Computed values

Calculations on Nb5WMo4 [P4/mmm] with PBEsol yield a cell volume V (10 atoms) of 163.4 Å³ and a volume per atom of 16.34 Å³. With PBE+U, we obtain for Cu3Fe2CoO6 [C2/m] a cell volume V (Z = 2) of 251.8 Å³. With r2SCAN, we obtain for Zr6CrRu5 [Immm] a cell volume V of 418.3 Å³ and a number of atoms in the cell of 24. Calculations on Zr4OsRu3Fe4Sn4 [P-43m] with PET-OMat-S (machine-learned potential) yield a cell volume V of 258.7 Å³ and a number of atoms in the cell of 16. Calculations on barium yttrium tantalate (Ba2YTaO6) [I4/m] with r2SCAN yield a cell volume V (Z = 2) of 301.8 Å³ and a volume per atom of 15.09 Å³. Calculations on C8H14F3PS [P-1] with r2SCAN+rVV10 yield a cell volume V of 517.3 Å³ and a number of formula units Z of 2. Calculations on Ta8Hg [I4/mmm] with r2SCAN+D3(BJ)-ATM+SOC yield a cell volume V of 324.8 Å³ and a number of formula units Z of 2. Calculations on ordered Al0.25Ga0.75N [P-43m] with PBEsol yield a cell volume V of 89.10 Å³, a number of atoms in the cell of 8 and a volume per atom of 11.14 Å³. Calculations on Be6S5O [P31m] with r2SCANh yield a cell volume V of 154.7 Å³ and a number of formula units Z of 1. With HSE06, we obtain for Rh4Pd [Immm] (remark: doubtful: a missing or small moment may come from starting with too little spin, or none) a cell volume V of 137.5 Å³ and a number of atoms in the cell of 10. Calculations on hafnium oxysulfide (HfOS) [P213] with PBE yield a cell volume V of 185.5 Å³, a number of formula units Z of 4 and a volume per atom of 15.46 Å³. Calculations on zinc telluride (ZnTe) [P6422] with PBEsol yield a cell volume V (6 atoms) of 150.9 Å³.